According to r2SCAN+rVV10, CsRbMgCrH$_6$ [P3m1] (spins alternating (10-11) planes) has a maximum site-projected spin moment of 1.586 μB and an E − E(FM start) of -1.45 meV per Cr atom.